First-principles data

SnPtCa₂ in P2₁/m, no. 11 by r2SCAN => unit cell volume 218.3 Å³, number of atoms in the cell 8
Al₃CuAgLa in P6̄m2, no. 187 by LDA => unit cell volume 107.3 Å³, number of formula units Z 1
Mo₈NiCa₇O₃₂ in P1, no. 1 by r2SCANh => conventional cell volume (48 atoms) 611.5 Å³
CoV₂InH₆ in Amm2, no. 38 by PET-OMat-S (machine-learned potential) => unit cell volume 157.8 Å³, number of atoms in the cell 20
C₇H₇NO₃Te in P1̄, no. 2 by r2SCAN+D3(BJ) => conventional cell volume (Z = 2) 403.5 Å³
Li₆AsI₃ in P6₃mc, no. 186 by r2SCAN+D4 => volume of the conventional unit cell 518.0 Å³, number of formula units Z 2, volume per atom 25.90 Å³
VCuBr₄ in P2/c, no. 13 by r2SCAN+U+rVV10 => cell volume V 306.8 Å³, number of atoms in the cell 12
HgSn₅Se₆ in C2/m, no. 12 by PBEsol => conventional cell volume 617.8 Å³, number of atoms in the cell 24, volume per atom 25.74 Å³
tungsten mononitride in P6₃/mmc, no. 194 by PET-OMat-S (machine-learned potential) => unit cell volume 81.79 Å³, number of formula units Z 4, volume per atom 10.22 Å³
AlRu₅ in P6̄m2, no. 187 by r2SCAN => unit-cell volume 81.36 Å³, number of atoms in the cell 6, volume per atom 13.56 Å³
CdNaF₃ in R3c, no. 161 by BLYP+U => unit cell volume (hexagonal axes, Z = 6) 462.2 Å³
AuLi₂Mg₃ in P3̄m1, no. 164 by PBEsol => conventional cell volume (Z = 1) 107.2 Å³
Ga₃As₂Sb in I4̄m2, no. 119 by r2SCAN => cell volume V (Z = 2) 297.3 Å³, volume per atom 24.77 Å³
Ir₄P₄Te₃S in R3, no. 146 by r2SCAN+D3(BJ) => cell volume V (hexagonal axes, 36 atoms) 633.2 Å³
Cd₄SeSTe₂ in I4̄, no. 82 by Stillinger-Weber (force field) => volume of the unit cell 478.2 Å³, number of atoms in the cell 16, volume per atom 29.89 Å³
Be₂Na₂PAs in P6̄m2, no. 187 by PBEsol => cell volume V 106.2 Å³, number of formula units Z 1
Cu₂PdPt in Fm3̄m, no. 225 by PET-OMat-S (machine-learned potential) => unit cell volume 218.7 Å³, number of formula units Z 4, volume per atom 13.67 Å³
dhcp gold by EAM (force field) => unit-cell volume 68.03 Å³, number of atoms in the cell 4, volume per atom 17.01 Å³
InBiNa₂Te₄ in R3̄m, no. 166 by r2SCAN+rVV10 => unit-cell volume (hexagonal axes, Z = 3) 742.6 Å³
ordered Zr₀.₅Hf₀.₅N in R3̄m, no. 166 by MACE-MPA-0 (machine-learned potential) => unit cell volume (hexagonal axes) 143.4 Å³, number of atoms in the cell 12
CoPd3 in Pm-3m by HSEsol => volume of the conventional unit cell (4 atoms) 56.35 Å³, volume per atom 14.09 Å³
ScCsSe₂ in R3̄m, no. 166 by r2SCAN-L => cell volume (hexagonal axes) 349.4 Å³, number of formula units Z 3
Hf₃SnO₈ in C2/m, no. 12 by PBE => cell volume 304.6 Å³, number of atoms in the cell 24
ZnAu₃Ag₄ in P4/mmm, no. 123 by r2SCAN => unit cell volume (8 atoms) 135.6 Å³, volume per atom 16.95 Å³